Q: What does DFT-r2SCAN give for BiKP2S6 (P2_1)?
A: The heat capacity at constant volume (50 K) is 73 J/(mol K), the heat capacity at constant volume (100 K) is 134 J/(mol K), the heat capacity at constant volume (200 K) is 191 J/(mol K), the heat capacity at constant volume (298 K) is 216 J/(mol K), the heat capacity at constant volume (600 K) is 240 J/(mol K) and the heat capacity at constant volume (1000 K) is 246 J/(mol K).

Q: What does DFT-r2SCAN give for Ba4NZn (I4_1/a)?
A: The energy above the hull (EAH) is 65 meV per atom, the cohesive energy is 2.71 eV/atom, the total DOS at the Fermi energy is 0.20 per eV per atom, the band-structure Sommerfeld coefficient γ_band is 2.88 mJ/(mol K²) and the ρ is 4.10 g/cm3.

Q: What does DFT-r2SCAN give for SrMnN2 (P21/c)?
A: The vibrational entropy at 50 K is 8.8 J/(mol K), the vibrational entropy at 100 K is 28.0 J/(mol K), the vibrational entropy at 200 K is 64.4 J/(mol K), the vibrational entropy at 298 K is 93.2 J/(mol K), the vibrational entropy at 600 K is 154.4 J/(mol K) and the vibrational entropy at 1000 K is 203.6 J/(mol K).

Q: What does DFT-r2SCAN give for InNbO4 (P2/c)?
A: The average linear CTE at 300 K is 4.167 ppm/°C, the Grüneisen coefficient at a temperature of 300 K is 0.874, the Cp (300 K) is 113.94 J/(mol K) and the S at 298.15 K is 111.30 J/(mol K).

Task: estimate the DFT-r2SCAN result for Ag3Ba3In (Cmcm).
Answer: energy above the hull (EAH) 32 meV per atom, cohesive energy 2.78 eV/atom, total DOS at the Fermi energy 0.70 per eV per atom, band-structure Sommerfeld coefficient γ_band 11.55 mJ/(mol K²) and ρ 6.11 g/cm3

Task: estimate the DFT-r2SCAN result for InRh5Ta4 (P4/mmm).
Answer: energy above the hull (EAH) 30 meV per atom, cohesive energy 6.65 eV/atom, total DOS at the Fermi energy 0.67 per eV per atom, band-structure Sommerfeld coefficient γ_band 15.7 mJ/(mol K²), ρ 14.23 g/cm3 and formation enthalpy with spin-orbit coupling -0.508 eV/atom

Q: What does r2SCAN, harmonic give for orthorhombic Bi2O5Si (Cmc2_1)?
A: The r2SCAN ratio of the top to the bottom of the first phonon gap (1 if gapless) is 1.27, the r2SCAN-calculated energy of zero-point motion is 68.2 meV per atom and the entropy of lattice vibrations at 298 K at the r2SCAN level is 183.2 J/(mol K).

Task: estimate the DFT-r2SCAN result for Ti2RhAuAl2 (P-6m2).
Answer: energy above the hull (EAH) 57 meV per atom, cohesive energy 4.91 eV/atom, total DOS at the Fermi energy 0.47 per eV per atom, band-structure Sommerfeld coefficient γ_band 6.66 mJ/(mol K²), ρ 7.99 g/cm3 and formation enthalpy with spin-orbit coupling -0.693 eV/atom

Q: What does PBEsol+DMFT give for Al2Co10NbPt2W (Imm2)?
A: The coefficient of the T-linear term in the electronic heat capacity is 96.13 mJ/(mol K²).

Q: What does r2SCAN+rVV10 give for S6Sr5Y (C2/m)?
A: The energy above the hull (EAH) is 26 meV per atom, the cohesive energy is 5.14 eV/atom, the total DOS at the Fermi energy is 0.20 per eV per atom, the band-structure Sommerfeld coefficient γ_band is 5.6 mJ/(mol K²) and the ρ is 3.86 g/cm3.

Q: What does DFT-r2SCAN give for IrMoRhW (Pmmm)?
A: The energy above the hull (EAH) is 20 meV per atom, the cohesive energy is 6.79 eV/atom, the total DOS at the Fermi energy is 0.43 per eV per atom, the band-structure Sommerfeld coefficient γ_band is 4.04 mJ/(mol K²), the ρ is 16.25 g/cm3 and the formation enthalpy with spin-orbit coupling is -0.244 eV/atom.

Task: estimate the DFT-r2SCAN result for Fe9ScW2 (R-3m).
Answer: energy above the hull (EAH) 130 meV per atom, cohesive energy 5.08 eV/atom, total DOS at the Fermi energy 0.55 per eV per atom, band-structure Sommerfeld coefficient γ_band 15.6 mJ/(mol K²), ρ 9.63 g/cm3 and formation enthalpy with spin-orbit coupling 0.091 eV/atom

Task: estimate the DFT-r2SCAN result for As2Sc6SiTe3 (C2/m).
Answer: energy above the hull (EAH) 25 meV per atom, cohesive energy 4.83 eV/atom, total DOS at the Fermi energy 0.40 per eV per atom, band-structure Sommerfeld coefficient γ_band 11.3 mJ/(mol K²), ρ 5.00 g/cm3 and formation enthalpy with spin-orbit coupling -1.374 eV/atom

Task: estimate the PBEsol+DMFT result for Co4IrTi (F-43m) (uniaxial strain ∥ [001]: +2.4%).
Answer: coefficient of the T-linear term in the electronic heat capacity 87.60 mJ/(mol K²)

Task: estimate the DFT-r2SCAN result for ZrCoAs2 (P4/nmm).
Answer: energy above the hull (EAH) 53 meV per atom, cohesive energy 4.76 eV/atom, total DOS at the Fermi energy 0.30 per eV per atom, band-structure Sommerfeld coefficient γ_band 2.80 mJ/(mol K²) and ρ 7.66 g/cm3

Task: estimate the PBEsol+DMFT result for GeVY (P4/nmm).
Answer: coefficient of the T-linear term in the electronic heat capacity 15.696 mJ/(mol K²)